titanium tritelluride (P21/m), under uniaxial strain of +1.5% in the [100] direction / optB88-vdW / density of states within about 0.2 eV of the Fermi level 0.363 states/eV per atom
Pd12SnSb3 (P4/mmm) / r2SCAN / interband ε2 (0.5 eV) 47 / interband ε2 (0.75 eV) 17 / interband ε2 (1 eV) 20 / interband ε2 (1.25 eV) 29 / interband ε2 (1.5 eV) 40 / interband ε2 (2 eV) 34
Ti2VGe6 (C222) / r2SCAN / elastic constant (C44) 90.4 GPa / elastic constant (C55) 94.6 GPa / elastic constant (C66) 109 GPa
V2Fe (P-3m1) / r2SCAN / site moments (Fe) 2.23 μB
Na3YPa2Te6 (C2/m) / HSE06 / calculated band gap 0.00 eV
Cu2ZnHfS4 (I-42m) / r2SCAN (remark: signs depend on the cell's orientation) / piezoelectric stress coefficient (e14) 0.07 C/m² / piezoelectric stress coefficient (e36) 0.12 C/m²
Hf2V3Rh (R-3m), +0.5% isotropic strain within the (0001) plane / r2SCAN / lattice constant a 5.158 Å / lattice constant c 12.65 Å / density 10.47 g/cm³ / mean distance to the nearest neighbour 2.728 Å / shortest distance from Hf to its first shell of neighbours 3.024 Å / longest distance from Hf to its first shell of neighbours 3.160 Å
Pb5Si3 (P-43m) / r2SCAN / lowest optical phonon at the zone centre (negative if imaginary) 21.39 cm⁻¹
ScTl5S4 (C2/m), two-dimensional (2D) nanosheet, 2 layers thick / HSE06 (remark: doubtful: the cells may differ in a second way, such as a distortion that only some of them made, so their differences needn't come from the stated change) / surface ionization energy 4.75 eV
Hf2TiTe6 (C2/m), +2% biaxial strain parallel to (100), zero out-of-plane strain / r2SCAN+D3(BJ) / mean distance to the nearest neighbour 2.834 Å / shortest distance from Ti to its first shell of neighbours 2.801 Å / longest distance from Ti to its first shell of neighbours 2.813 Å
V12WGe3 (Pmmm) / r2SCAN / colour CIELAB (L*) 82 / colour CIELAB (a*) 1 / colour CIELAB (b*) 1 / colour CIELAB (C*) 1
CsS2 (I-42d) / r2SCAN+rVV10 / nearest neighbours (S–S) 2.06 Å / nearest neighbours (Cs–S) 3.39 Å